DFT results

Q: What does LDA give for Ti2Ta2Cr (space group P-1)?
A: The computed band-gap energy is 0.00 eV.

Task: estimate the SCAN result for ordered Rh3As1.5P0.5 (space group Fmm2).
Answer: DOS within ~0.4 eV of E_F 0.536 states/eV per atom